According to r2SCAN, Mn₄ZrSc [F-43m] (remark: doubtful: the cells may be in different spin or electronic states, so their differences needn't come from the stated change) has a unit cell volume (24 atoms) of 421.6 Å³.

At the r2SCAN0 level, Pd₇BaClF₁₅ [Pm] shows a unit cell volume of 365.5 Å³, a number of formula units Z of 1 and a volume per atom of 15.23 Å³.

At the LAK level, cubic barium zirconium oxide [Pm-3m] shows a unit cell volume of 76.20 Å³ and a number of atoms in the cell of 5.

According to MS2, tin(IV) oxide (SnO₂) [P6₃/mmc] has a unit cell volume of 348.6 Å³ and a number of atoms in the cell of 12.

According to r2SCAN+rVV10, TlSe-type InGaTe2 [I4/mcm] has a unit cell volume (16 atoms) of 476.0 Å³ and a volume per atom of 29.75 Å³.

At the optB88-vdW level, Al₂GaZn₂ [P-3m1] shows a unit cell volume (5 atoms) of 94.43 Å³.

According to PET-OMat-S+D3(BJ) (machine-learned potential), cobalt sulfoantimonide (CoSbS) [Pca2₁] has a unit cell volume (12 atoms) of 192.8 Å³ and a volume per atom of 16.06 Å³.

At the EAM (force field) level, NiPtFe₂ [Pmmm] shows a unit cell volume of 47.31 Å³, a number of atoms in the cell of 4 and a volume per atom of 11.83 Å³.

According to EAM (force field), L12-ordered Pt₃Ni has a unit cell volume of 55.49 Å³ and a number of atoms in the cell of 4.

At the r2SCAN+rVV10 level, YNdNa₂Se₄ [P2/m] shows a unit cell volume (Z = 1) of 208.2 Å³.

According to PET-OMat-S (machine-learned potential), Li4Fe3CoO8 [R-3m] has a unit cell volume (hexagonal axes, Z = 3) of 437.2 Å³ and a volume per atom of 9.109 Å³.

According to PET-MAD-S 1.6+D3(BJ) (machine-learned potential), InSbSe₃ [R3m] has a unit cell volume (hexagonal axes, Z = 3) of 387.4 Å³.

At the r2SCAN level, BaTiP2S8 [P-3] shows a unit cell volume (12 atoms) of 266.4 Å³.

At the HSE06 level, magnesium selenate (MgSeO₄) [I-4] shows a unit cell volume (12 atoms) of 230.7 Å³.

At the PBEsol level, ruthenia (RuO₂) [Pa-3] shows a unit cell volume of 111.7 Å³ and a number of formula units Z of 4.

According to PET-OMAD-S (machine-learned potential), HgZnSeS [Cc] has a unit cell volume of 376.9 Å³ and a number of formula units Z of 4.

According to PET-MAD-S 1.6 (machine-learned potential), PdAg3 [Pnnm] has a unit cell volume of 133.8 Å³ and a number of atoms in the cell of 8.

At the PET-MAD-S 1.6 (machine-learned potential) level, MoZr₅ [Cmmm] shows a unit cell volume of 264.2 Å³, a number of atoms in the cell of 12 and a volume per atom of 22.02 Å³.

According to WC, SnCs₂Br₃I₃ [R3m] has a unit cell volume (hexagonal axes) of 1059 Å³, a number of formula units Z of 3 and a volume per atom of 39.24 Å³.

At the r2SCAN level, NbCoB2 [Pnma] shows a unit cell volume of 153.4 Å³ and a number of atoms in the cell of 16.

At the r2SCAN level, ZnCaSr₂ [P4mm] shows a unit cell volume (Z = 1) of 155.0 Å³.

At the r2SCAN level, Cd₄Se₃S [I-42m] shows a unit cell volume of 447.0 Å³ and a number of formula units Z of 2.

At the PET-OMAD-S (machine-learned potential) level, In4AlP2Sb3 [R3m] shows a unit cell volume (hexagonal axes) of 887.1 Å³ and a number of formula units Z of 3.

According to r2SCAN, Ra2LaFeO6 [Fm-3m] (remark: not the ground state) has a unit cell volume (40 atoms) of 609.3 Å³.